We ran r2SCAN on the (110) surface of ZrBi2 (Pnnm) and found that its surface formation energy is 0.7 J/m².
When thulium zinc germanide (Tm$_{4}$Zn$_{5}$Ge$_{6}$) (Cmc2$_{1}$) is calculated with r2SCAN, the interband ε$_{2}$ at 0.5 eV is 37, the interband ε$_{2}$ at 0.75 eV is 25, the interband ε$_{2}$ at 1 eV is 20, the interband ε$_{2}$ at 1.25 eV is 16, the interband ε$_{2}$ at 1.5 eV is 18 and the interband ε$_{2}$ at 2 eV is 23.
We ran r2SCAN on the La-Mg-Al compound La$_{6}$MgAl$_{5}$ (Cmmm) and found that its principal component of the electric field gradient at the magnesium site is 0.20 ×10²¹ V/m², its Mg-site field-gradient asymmetry parameter is 0.99, its magnitude of the Mg quadrupole coupling constant is 0.979 MHz and its highest nuclear quadrupole resonance frequency of magnesium is 0.259 MHz.
We ran r2SCAN+rVV10 on rubidium iron selenide (Rb$_{2}$FeSe$_{3}$) (Cmcm) and found that its Fe–Se nearest-neighbor distance is 2.33 Å and its Rb–Se nearest-neighbor distance is 3.47 Å.
We ran PBEsol on Li$_{5}$PSe (P4/mmm) and found that its static dielectric constant ε$_{0}$ is 16.
We ran r2SCAN+rVV10 on barium yttrium palladium selenide (BaYPdSe$_{3}$) (P2$_{1}$/m) and found that its E$_{f}$ is -1.8 eV atom⁻¹.
We ran PBE0 on F on O's site next to Mg on In's site in bixbyite In2O3 (Ia-3) and found that its (+1/0) level relative to the valence band maximum is 0.74 eV.
We ran r2SCAN on Fe hopping between interstitial positions in bixbyite Sc$_{2}$O$_{3}$ (q=+1, unpaired electrons: 3) (remark: this method missed its lab check) and found that its E$_{m}$ (3D) is 1.28 eV.
We ran HSE06 on the (110) face of Rh-Pt-Ga compound Rh$_{4}$PtGa$_{5}$ (P4/mmm) (film thickness 8.3 Å) and found that its DOS within ~0.2 eV of E$_{F}$ is 0.305 states/eV per atom.
When neutral antisite Na on the Pd sublattice (NaPd) in a sheet of sodium palladium chloride (Na$_{2}$PdCl$_{6}$) (36-site supercell) is calculated with HSEsol, the IP is 8.1 eV.
When calcium cobalt chloride (CaCo$_{2}$Cl$_{6}$) (C2/m) is calculated with r2SCAN+U+rVV10 shifted to the HSE06 gap, the refractive index at 589 nm at 7° to the c axis is 1.73, the refractive index n at 15° from [100] (λ = 589 nm) is 1.75 and the refractive index for 589 nm light polarised at an angle of 12° to the b-axis is 1.75.
We ran r2SCAN on Y2ScCBi (P4/mmm) and found that its total magnetic moment per atom is 0.0 μB/atom.
When HgMg$_{3}$S$_{2}$Se$_{2}$ (R3m) is calculated with r2SCAN, the frequency of the lowest Γ-point optical mode (negative values denote imaginary frequencies) is 27.70 1/cm.
We ran r2SCAN on inverse perovskite PbBa$_{3}$O and found that its polycrystalline shear modulus in the Voigt-Reuss-Hill approximation is 27.24 GPa, its aggregate Young's modulus Y (VRH) is 66.27 GPa, its elastic stiffness coefficient c$_{11}$ is 72.79 GPa, its elastic stiffness coefficient c$_{12}$ is 22.06 GPa, its elastic stiffness coefficient c$_{44}$ is 28.56 GPa and its Poisson's ratio from the Hill-averaged bulk and shear moduli is 0.217.
We ran r2SCAN on the Sr-Mg-Al compound Sr$_{2}$MgAl$_{2}$ (Immm) and found that its interband ε$_{2}$ at 0.5 eV is 61, its interband ε$_{2}$ at 0.75 eV is 40, its interband ε$_{2}$ at 1 eV is 24, its interband ε$_{2}$ at 1.25 eV is 21, its interband ε$_{2}$ at 1.5 eV is 17 and its interband ε$_{2}$ at 2 eV is 10.
When cobalt palladium platinum telluride (CoPd$_{2}$PtTe$_{6}$) (R$\bar{3}$) (pressurized to 0.5 GPa) is calculated with SOGGA, the V/N is 22 Å³/atom.
When Pb3Te2Se (P-3m1) is calculated with r2SCAN+rVV10, the theoretical density is 8.18 g cm⁻³, the ΔE vs. competing phases is 7 meV atom⁻¹ and the cohesive energy is 3.38 eV atom⁻¹.
We ran r2SCAN on manganese zirconium selenide (MnZr$_{2}$Se$_{4}$) (C2/m) and found that its 3d-projected local density of states at the Fermi level per eV per manganese atom is 0.13, its 4d-projected local density of states at the Fermi level per eV per zirconium atom is 0.76 and its 4p-projected local density of states at the Fermi level per eV per selenium atom is 0.085.
When the Ca-Cu compound Ca$_{3}$Cu$_{11}$ (Immm) is calculated with r2SCAN, the bare intraband plasma frequency ħω_p is 5.27 eV, the lowest of the three principal unscreened plasma energies is 4.18 eV, the lowest plasmon frequency is 7.52 eV, the negative of the ratio of the real to the imaginary part of the permittivity at 633 nm is 1.0, the solar-weighted absorptance of an optically thick sample is 29 % and the visible light transmittance of a 10 nm film is 39 %.
When unstrained Bi2Te2Se (R-3m) is measured, the band gap is 0.3 eV. When tetradymite-type Bi2Te2Se (R-3m) (+4.5% uniaxial strain along [11-20]) is calculated with LDA, the calculated E$_{gap}$ is 0.0 eV.
When calcium nickel phosphide (CaNi$_{2}$P$_{4}$) (I4/mmm) is calculated with SevenNet-0 (machine-learned potential), the bulk modulus B$_{0}$ is 108 GPa.
We ran r2SCAN on the Ti-Mn-In compound Ti$_{6}$MnIn$_{2}$ (P$\bar{6}$2m) and found that its resistivity–mean free path product along the worst axis is 104 ×10⁻¹⁶ Ω m².
When calcium cobalt germanide (Ca$_{2}$Co$_{5}$Ge$_{4}$) (Fmmm) is calculated with r2SCAN, the DOS at the Fermi level is 0.33 per eV per atom.
When NiCrTe2 (P21/c) is calculated with r2SCAN+rVV10, the 3d-projected local density of states at the Fermi level per eV per nickel atom is 0.32, the 3d-projected local density of states at the Fermi level per eV per chromium atom is 0.34, the 5s-projected local density of states at the Fermi level per eV per tellurium atom is 0.005 and the 5p-projected local density of states at the Fermi level per eV per tellurium atom is 0.19.
When a Si-on-B substitution (SiB) in CuBSeS (Cc) (at the allowed chemical potentials that minimize its formation energy) is calculated with r2SCAN with HSE06 band edges, the midgap formation energy is 1.79 eV.
We ran PET-OMat-S (machine-learned potential) on cobalt nickel zirconium silicide (CoNiZrSi$_{2}$) (F222) and found that its frequency of the lowest Γ-point optical mode (negative values denote imaginary frequencies) is 104.7 1/cm.
We ran PBEsol on Lu$_{2}$SSe$_{2}$ (Immm) and found that its E$_{f}$ is -1.9 eV atom⁻¹.
We ran revTPSS on the Ca-Mg-Cu compound CaMgCu$_{4}$ (F$\bar{4}$3m) and found that its theoretical density is 5.79 g cm⁻³ and its density of states at the Fermi level is 0.57 per eV per atom.
When C$_{6}$H$_{14}$Cl$_{2}$CuN$_{6}$O$_{4}$ (P2$_{1}$/c) is calculated with r2SCAN+rVV10, the Cu magnetic moment is 0.61 Bohr magnetons and the Cl magnetic moment is 0.08 Bohr magnetons.
We ran HSEsol on the (11$\bar{2}$0) CdTlSbCl$_{6}$ surface (P312) (film thickness 13.7 Å) and found that its calculated E$_{g}$^dir is 4.086 eV.
When lithium vanadium molybdenum oxide (LiVMoO$_{6}$) (Cm) is calculated with r2SCAN, the energy above the convex hull is 11 meV atom⁻¹, the cohesive energy is 5.53 eV atom⁻¹ and the theoretical density is 3.96 g cm⁻³.
We ran optB86b-vdW on cesium copper sulfide (CsCuS$_{6}$) (P$\bar{1}$) and found that its E$_{f}$ is -0.4 eV atom⁻¹.